Computed values

formula  symmetry  method  result  expt.
monoclinic Cs2KNaH4  No. 10  DFT-r2SCAN  conduction-band effective mass 3° off the bc-plane normal 0.44 m0; me* along b 0.45 m0; electron effective mass along a direction 3° from [001] 0.75 m0  -
trigonal CaRh2O6  No. 162  DFT-r2SCAN  electron eff. mass (ab plane) 2.6 m0; electron mass parallel to the c-axis 5.4 m0  -
orthorhombic GaNb4Te6Se2  No. 44  r²SCAN+rVV10  me* along b 0.62 m0; electron mass parallel to the a-axis 0.74 m0; electron mass parallel to the c-axis 3.0 m0  -
TlCuPSe3  P21/c  DFT-r2SCAN  effective electron mass at 8° to the a direction 0.45 m0; me* along b 0.68 m0; electron m* at 8° relative to the a–b plane normal 0.69 m0  -
monoclinic Fe2TiO4  No. 15  r²SCAN+U  conduction-band effective mass 4° off the bc-plane normal 1.6 m0; me* along b 2.5 m0; electron effective mass along a direction 4° from [001] 4.4 m0  -
monoclinic Mg3BiSb  No. 11  r²SCAN+rVV10  me* along b 0.14 m0; electron mass parallel to the a-axis 0.73 m0; effective electron mass along c* 1.5 m0  -
orthorhombic K2ZnSiSe4  No. 70  r²SCAN+rVV10  electron mass parallel to the a-axis 0.45 m0; me* along b 0.82 m0; electron mass parallel to the c-axis 0.89 m0  -
monoclinic K3Cr(PO4)2  No. 12  r²SCAN+U  me* along b 39 m0  -
triclinic Rb2F13  No. 2  DFT-r2SCAN  electron effective mass me* (11° off the b-axis) 5.9 m0; conduction-band effective mass 19° off the bc-plane normal 16 m0  -
hexagonal Rb3V2Br9  No. 194  r²SCAN+U+rVV10  electron eff. mass (ab plane) 1.9 m0; electron mass parallel to the c-axis 1.4 m0  -
wurtzite GaP  P63mc  DFT-r2SCAN  electron eff. mass (ab plane) 0.27 m0; electron mass parallel to the c-axis 0.38 m0  GaP (F-43m): electron mass 0.35 m_e (298 K); GaP (zincblende, F-43m): electron mass 0.35 m_e (X minimum)
rhombohedral Cs3Tl3CdBr8  No. 166  r²SCAN+rVV10  electron eff. mass (ab plane) 0.80 m0; electron mass parallel to the c-axis 0.85 m0  -